DFT results

With PBEsol, we obtain for the Mo-Ru-Co-Ni compound Mo4Ru6CoNi (Cm) a unit cell volume (Z = 2) of 324.7 Å³.
With HSE06, we obtain for La6In3PSe2 (C2/m) a unit cell volume (24 atoms) of 753.0 Å³.
Calculations on the barium hafnium phosphide BaHfP2 (R-3m) with r2SCAN yield a conventional cell volume (hexagonal axes, Z = 3) of 295.0 Å³ and a volume per atom of 24.58 Å³.
With r2SCAN+rVV10, we obtain for C7H14N4O3 (P-1) a conventional cell volume of 451.9 Å³, a number of atoms in the cell of 56 and a volume per atom of 8.070 Å³.
With PBEsol, we obtain for CsRbCa2Sb2 (P4mm) a unit cell volume of 245.5 Å³ and a number of atoms in the cell of 6.
Calculations on BaPdBi (P-6m2) with r2SCAN yield a unit cell volume (3 atoms) of 95.34 Å³.
Calculations on Mg2(SeO3)(TeO3) (Pmn2_1) with r2SCAN yield a cell volume V of 237.4 Å³ and a number of atoms in the cell of 20.
With r2SCAN, we obtain for the titanium platinum carbide Ti3PtC (Imma) a unit-cell volume (Z = 4) of 283.6 Å³.
Calculations on Ba2BiSbO6 (C2/m) with r2SCAN yield a unit cell volume (Z = 2) of 314.4 Å³.
With r2SCAN+rVV10, we obtain for Ba2InSbTe5 (Cmc2_1) a conventional cell volume (36 atoms) of 1306 Å³ and a volume per atom of 36.28 Å³.
Calculations on Zr2CN (R-3m) with r2SCAN yield a unit cell volume (hexagonal axes, 12 atoms) of 151.0 Å³ and a volume per atom of 12.58 Å³.
Calculations on GaAl2BP4 (Pm) with GFN1-xTB (tight binding) yield a conventional cell volume of 307.5 Å³ and a number of formula units Z of 2.
Calculations on the lithium aluminum telluride LiAlTe2 (P-4m2) with r2SCAN+rVV10 yield a cell volume of 117.2 Å³ and a number of formula units Z of 1.
With r2SCAN+rVV10, we obtain for ScTaS4 (P2/c) a unit cell volume of 256.0 Å³, a number of formula units Z of 2 and a volume per atom of 21.33 Å³.
Calculations on the magnesium zinc cadmium oxide MgZnCdO3 (P1) with SOGGA yield a unit cell volume (Z = 2) of 157.1 Å³.
Calculations on the magnesium cadmium zinc oxide MgCd2Zn3O6 (Cm) with PET-OMat-S (machine-learned potential) yield a cell volume V (24 atoms) of 330.8 Å³ and a volume per atom of 13.78 Å³.
With PBE, we obtain for Heusler Co2MnSb (Fm-3m) a cell volume (16 atoms) of 217.9 Å³.
With PET-MAD-S 1.6 (machine-learned potential), we obtain for the palladium indium mercury selenide Pd10InHgSe2 (I4/mmm) a unit-cell volume of 464.1 Å³ and a number of formula units Z of 2.
Calculations on PtSn2 (Pnnm) with MS-B86bl yield a volume of the conventional unit cell of 137.8 Å³ and a number of atoms in the cell of 6.
With PET-OMat-S (machine-learned potential), we obtain for PbHg3SeTe3 (P4/mmm) a unit-cell volume of 238.2 Å³ and a number of formula units Z of 1.
With PBE+D3(BJ), we obtain for AlB3P4 (Imm2) a volume of the unit cell of 268.5 Å³ and a number of formula units Z of 2.
With rigid-ion Morse (force field), we obtain for the zirconium titanium oxide ZrTiO4 (R-3m) a conventional cell volume (hexagonal axes) of 189.4 Å³ and a number of atoms in the cell of 18.
With SOGGA, we obtain for the niobium phosphide Nb3P2 (P4/mbm) a unit cell volume (Z = 2) of 148.9 Å³.
With PBEsol, we obtain for the Nb-V-Cr-Mn compound Nb4VCrMn6 (I4/mmm) a unit cell volume of 311.3 Å³ and a number of atoms in the cell of 24.